DFT results

Task: estimate the MACE-MPA-0 (machine-learned potential) result for ZnCd$_7$SeTe$_7$ in R3m (+2% equibiaxial strain in (0001)).
Answer: average volume per atom 36.0 Å3/atom

Task: estimate the MACE-MPA-0+D3(BJ) (machine-learned potential) result for Cd$_2$OS in I-42d.
Answer: average volume per atom 20.4 Å3/atom

Q: What does r2SCAN+U give for NiTiF6 in R-3?
A: The average volume per atom is 12.6 Å3/atom.

Task: estimate the r2SCAN result for Zn$_2$Cu$_4$Y$_3$ in C2/m.
Answer: average volume per atom 18.8 Å3/atom